Calculated properties

H2ZnO2 (space group P-3m1, No. 164), 2D sheet, number of layers: 4 by PBE+D3(BJ) => cleavage energy 0.60 J/m²
molybdomenite (lead(II) selenite), 2D sheet, number of layers: 2 by vdW-DF2 => cleavage energy 1.00 J/m²
Cu2SO4 (dicopper sulfate) (space group Fddd, No. 70), 2D sheet, number of layers: 3 by PET-OMat-S+D3(BJ) (machine-learned potential) => cleavage energy 0.61 J/m²
Janus SnSSe, 2D sheet, 1 monolayer by PET-OMAD-S+D3(BJ) (machine-learned potential) => cleavage energy 0.54 J/m²
Th2SeS5 (space group Pm), sheet, 2 layers by rVV10 => cleavage energy 0.33 J/m²
W2S3Se (space group Pm), sheet, 1 layer by PET-MAD-S 1.6+D3(BJ) (machine-learned potential) => cleavage energy 0.49 J/m²
Mg3ICl5 (space group P31m, No. 157), 2D sheet, 1 monolayer by PET-OMAD-S+D3(BJ) (machine-learned potential) => cleavage energy 0.26 J/m²
C (carbon) (space group R-3m, No. 166), 2D sheet, number of layers: 2 by LDA (remark: doubtful: the cell's symmetry or starting geometry may have kept it from a lower structure) => cleavage energy 0.15 J/m²